Simulation summary

When HgCdSi₂P₄ (space group I4̄) is calculated with r²SCAN+rVV10, the net magnetic moment per f.u. is 0.00 μ_B. When Co₂CuAl (space group P3m1) is calculated with PBEsol (remark: another spin order may be lower), the net magnetic moment per f.u. is 2.91 μ_B. We ran r²SCAN+rVV10 on C₃₂H₂₈MnO₁₀ (space group P1̄) and found that its net magnetic moment per f.u. is 0.00 μ_B. When FeZr₂₃N₁₂ (space group Pmm2) is calculated with PBEsol, the net magnetic moment per f.u. is 0.00 μ_B. We ran r²SCANh on ScInS₂ (space group P6₃/mmc) and found that its net magnetic moment per f.u. is 0.00 μ_B.